Simulation summary

r2SCAN gives Ba₅Rh₂Ag [No. 140] a 450 nm reflectance of 52 %, a 550 nm reflectance of 49 %, a 633 nm reflectance of 53 % and a 650 nm reflectance of 52 %.
PBEsol gives CaCo₂Pb₂ [No. 139] a V/N of 20.7 Å^3/atom.
rVV10 gives Ru₂CoNi₂ [No. 12] (remark: doubtful: it includes the strain energy of another functional's geometry) an excess enthalpy over a mechanical mixture of R-3m Ru₂Co₃ and R-3m Ru₂Ni₃ of 4.098 meV atom⁻¹.
HSE06 gives CsAgPdF₆ [No. 149] a calculated band-gap energy of 2.98 eV.